Q: What does HSE03 give for Au3Ga (Pm-3m, no. 221)?
A: The cell volume is 69.02 Å³, the number of formula units Z is 1 and the volume per atom is 17.25 Å³.

Q: What does mBEEF give for ScPtCuSn (F-43m)?
A: The volume of the unit cell (Z = 4) is 267.4 Å³.